Calculated properties

formula & space group & system & functional & maximum host-atom displacement Δr_max [angstrom] \\
\hline
CaCoOS & Cmc21 & neutral Co interstitial, 32-atom cell & DFT-r2SCAN & 0.255 \\
Zn4S3Te & R3m & neutral zinc self-interstitial (Zn_i), 48-atom simulation cell & DFT-HSE06 & 0.291 \\
Ga5NAs4 & Imm2 & neutral gallium vacancy (VGa) (next to 1 N), 30-atom simulation cell & DFT-r2SCAN & 0.889 \\
Ga8P3As5 & R3m & neutral oxygen in an interstitial position (O_i), 48-atom simulation cell & DFT-r2SCAN & 0.480 \\
GaBP2 & Pm & neutral lithium in an interstitial position (Li_i), 24-atom simulation cell & DFT-r2SCAN & 0.150 \\
Sc3Ni7B2 (scandium nickel boride) & C2/m & neutral nitrogen in an interstitial position (N_i), 36-atom simulation cell & DFT-r2SCAN & 0.339 \\
YCuO3 & Pnma & neutral O interstitial, 40-atom cell & DFT-r2SCAN & 0.371 \\
Co-Ni-Cu compound CoNi2Cu5 & Pm & neutral oxygen in an interstitial position (O_i), 32-atom simulation cell & DFT-r2SCAN & 0.177 \\